r²SCAN+rVV10 predicts that Cs2PtI6 (space group #225) (for T = 300 K) has a cubic anharmonicity of the forces at classical thermal amplitudes as a percentage of the harmonic term of 24, a percentage contribution of four-phonon processes to the scattering of heat-carrying phonons of 19 and a percentage contribution of tunneling to thermal conductivity of 17.
DFT (r2SCAN) gives Ba3Mg2Cu2P4 (space group P-3m1) (at 300 K) a cubic anharmonicity of the forces at classical thermal amplitudes as a percentage of the harmonic term of 20, a percentage contribution of four-phonon processes to the scattering of heat-carrying phonons of 8 and a percentage contribution of tunneling to thermal conductivity of 5.
DFT (r2SCAN) gives Ca3Ga4O9 (space group #35) (for T = 600 K) a cubic anharmonicity of the forces at classical thermal amplitudes as a percentage of the harmonic term of 24, a percentage contribution of four-phonon processes to the scattering of heat-carrying phonons of 28 and a percentage contribution of tunneling to thermal conductivity of 60.
DFT (r2SCAN) predicts that AgMnSnS4 (space group #74) (for T = 600 K) has a cubic anharmonicity of the forces at classical thermal amplitudes as a percentage of the harmonic term of 29, a percentage contribution of four-phonon processes to the scattering of heat-carrying phonons of 15 and a percentage contribution of tunneling to thermal conductivity of 22.
DFT (r2SCAN) gives LiMgAlF6 (space group #150) (for T = 600 K) a cubic anharmonicity of the forces at classical thermal amplitudes as a percentage of the harmonic term of 23, a percentage contribution of four-phonon processes to the scattering of heat-carrying phonons of 11 and a percentage contribution of tunneling to thermal conductivity of 36.
DFT (r2SCAN) gives NaBa3NbO6 (space group #167) (for T = 300 K) a cubic anharmonicity of the forces at classical thermal amplitudes as a percentage of the harmonic term of 18, a percentage contribution of four-phonon processes to the scattering of heat-carrying phonons of 6 and a percentage contribution of tunneling to thermal conductivity of 10.
r²SCAN+rVV10 predicts that Er2MgSe4 spinel (for T = 600 K) has a cubic anharmonicity of the forces at classical thermal amplitudes as a percentage of the harmonic term of 28, a percentage contribution of four-phonon processes to the scattering of heat-carrying phonons of 21 and a percentage contribution of tunneling to thermal conductivity of 9.
DFT (r2SCAN) gives Ba7Pd(BO3)6 (space group R-3) (at 600 K) a cubic anharmonicity of the forces at classical thermal amplitudes as a percentage of the harmonic term of 20, a percentage contribution of four-phonon processes to the scattering of heat-carrying phonons of 19 and a percentage contribution of tunneling to thermal conductivity of 46.
r²SCAN+rVV10 gives Ba3NbP3O (space group #62) (for T = 600 K) a cubic anharmonicity of the forces at classical thermal amplitudes as a percentage of the harmonic term of 24, a percentage contribution of four-phonon processes to the scattering of heat-carrying phonons of 8 and a percentage contribution of tunneling to thermal conductivity of 13.
DFT (r2SCAN) gives kilchoanite (Ca3Si2O7) (for T = 600 K) a cubic anharmonicity of the forces at classical thermal amplitudes as a percentage of the harmonic term of 20, a percentage contribution of four-phonon processes to the scattering of heat-carrying phonons of 13 and a percentage contribution of tunneling to thermal conductivity of 48.
DFT (r2SCAN) gives SrGa2P2 (space group #166) (for T = 300 K) a cubic anharmonicity of the forces at classical thermal amplitudes as a percentage of the harmonic term of 18, a percentage contribution of four-phonon processes to the scattering of heat-carrying phonons of 7 and a percentage contribution of tunneling to thermal conductivity of 1.
DFT (r2SCAN) predicts that La7GdO12 (space group I212121) (at 300 K) has a cubic anharmonicity of the forces at classical thermal amplitudes as a percentage of the harmonic term of 15, a percentage contribution of four-phonon processes to the scattering of heat-carrying phonons of 3 and a percentage contribution of tunneling to thermal conductivity of 11.